Fe3AlSiGe (space group Pmma), 2/2 superlattice
functional: HSE06
density of states within about 0.4 eV of the Fermi level: 0.186 states/eV per atom

In5GaN3As3 (space group P3m1), at 20 GPa
functional: GGA-PBEsol
density of states within about 0.4 eV of the Fermi level: 0.272 states/eV per atom

TaMoSe4 (space group Pmma), P substituting for Se (next to 2 Mo and 1 Ta), 1 in 16
functional: r²SCAN
density of states within about 0.4 eV of the Fermi level: 0.486 states/eV per atom

IrPt2CuAl8 (space group C222), V(Pt)[0] (next to 8 Al and 2 Cu), supercell of 36 atoms
functional: r2SCAN-L
density of states within about 0.4 eV of the Fermi level: 0.406 states/eV per atom